DFT results

InCd2Pt [No. 136] was studied in r²SCAN+rVV10, where its unit cell volume equals 358.2 Å³ and its number of formula units Z equals 4.